Simulation summary

According to r2SCAN, BaHI3O9 [P21/c] has an O 2p electron count per atom (filled states) of 5.0 and an occupied O 2p band center relative to the valence band maximum of -2.17 eV.

At the HSE06 level, Cs2KAt3 [P-3m1] shows a calculated direct gap E_g^dir of 4.02 eV, a calculated electronic band gap E_g with SOC included of 3.12 eV and a calculated minimum direct band gap with spin-orbit coupling of 3.12 eV.

According to HSE06, the oxygen 1s core state in monoclinic vanadium trioxide has an E_B referred to the valence-band maximum (VBM) of 528.29 eV.

At the r2SCAN level, Zr6RhPt [I4/mmm] shows an average partial charge on zirconium by Bader partitioning of 0.65 e, an average partial charge on rhodium by Bader partitioning of -1.63 e and an average partial charge on platinum by Bader partitioning of -1.97 e.